Computed values

Measurements on GeSe (Pnma) find a formation enthalpy of -50.3 kJ/mol (298.15 K).
Q: What does optB86b-vdW give for GeSe (No. 55)?
A: The enthalpy of formation is -0.25 eV atom⁻¹.

Q: What does r2SCAN give for CsCu2I3 (No. 63)?
A: The enthalpy of formation is -0.74 eV atom⁻¹.

Task: estimate the mBEEF result for SrMgPd (Pnma) (remark: doubtful: it includes the strain energy of another functional's geometry).
Answer: enthalpy of formation -0.60 eV atom⁻¹

Measurements on NiI2 (R-3m) find a formation enthalpy of -22.4 kcal/mol (298 K).
Task: estimate the rVV10 result for CdCl2-type NiI2.
Answer: enthalpy of formation -0.12 eV atom⁻¹

Task: estimate the r2SCAN result for Ta2Nb5Sn (No. 139).
Answer: enthalpy of formation -0.05 eV atom⁻¹

Task: estimate the r2SCAN result for La2Pt4GeSi3 (No. 115).
Answer: enthalpy of formation -1.15 eV atom⁻¹

Q: What does HSEsol give for LiBaCuSiTe4 (No. 82)?
A: The enthalpy of formation is -0.83 eV atom⁻¹.

Task: estimate the r2SCAN result for BaAg2Au (No. 166).
Answer: enthalpy of formation -0.33 eV atom⁻¹

Task: estimate the r²SCAN+rVV10 result for In3Se4 (No. 215).
Answer: enthalpy of formation -0.57 eV atom⁻¹

Task: estimate the PBEsol result for orthorhombic MgSiN2.
Answer: enthalpy of formation -1.28 eV atom⁻¹

Task: estimate the r²SCAN+rVV10 result for La6SiAs2Te3 (No. 12).
Answer: enthalpy of formation -1.74 eV atom⁻¹

Q: What does r2SCAN give for HfV2N (No. 36)?
A: The enthalpy of formation is -0.82 eV atom⁻¹.

Q: What does r2SCAN give for BaCaZr2O6 (No. 65)?
A: The enthalpy of formation is -3.52 eV atom⁻¹.

Q: What does LDA give for In4PAs2Sb (No. 160) (remark: doubtful: it includes the strain energy of another functional's geometry)?
A: The enthalpy of formation is -0.16 eV atom⁻¹.

Q: What does r2SCAN give for ScIr2PdB (No. 123)?
A: The enthalpy of formation is -0.69 eV atom⁻¹.

Q: What does r2SCAN give for V2Si (Pnma) (no spin)?
A: The enthalpy of formation is -0.54 eV atom⁻¹.